{"formula": "Pm(0001) on a Pr2O2Te(101) substrate, coincidence cell 2", "xc": "r2SCAN+rVV10", "shortest film–substrate distance [Å]": 2.29, "interfacial dipole energy [eV]": 2.11}